| Crystal | Space group | Theory | Result |
|---|---|---|---|
| C₈H₆BrNS₂ | P2₁ | r2SCAN+rVV10 | zz component of the N electric-field-gradient tensor in its principal axis system -7.26 ×10²¹ V/m²; η of the EFG at N 0.30; N quadrupolar coupling constant C_Q (absolute value) 3.59 MHz; highest ν_NQR(N) 2.96 MHz; zz component of the Br electric-field-gradient tensor in its principal axis system 73.4 ×10²¹ V/m²; η of the EFG at Br 0.08 |
| AgBiSn2Te4 | P2/m | r2SCAN+rVV10 | imaginary part of the interband dielectric function at 3 eV 16; imaginary part of the interband dielectric function at 5 eV 3.0 |
| AlRuCrZr | F4̄3m | DFT-r2SCAN | fully spin-polarised energy range at the top of the valence band 0.59 eV; onset of opposite-spin states above the bottom of the conduction band 0.38 eV |
| CuCaN | C2/c | r2SCAN + SOC | SOC-induced valence-band spin splitting 0.00 meV; valence-band spin-splitting coefficient α 0.00 eV Å; conduction-electron spin splitting 0.00 meV; linear spin-splitting coefficient of the conduction band 0.00 eV Å |
| MnAg₆Br₁₂ | R3̄ | DFT-HSE06 | calculated bandgap E_g for a single spin orientation 3.71 eV |
| GaRbH₂ | Pnma | DFT-r2SCAN | energy above the convex hull 0.0 meV/atom; cohesive energy 2.37 eV/atom; density 3.29 g cm⁻³ |
| ZnBa₂Se₃ | Pnma | r2SCAN+rVV10 | Se a-axis RMS displacement at 298 K 0.103 Å; b-axis RMS displacement of Se at 298 K 0.101 Å; r.m.s. amplitude of thermal vibration of Se along the c-axis at T = 298 K 0.101 Å |
| AlAuCu | I4mm | DFT (LDA) | net magnetization 0.00 μB per atom |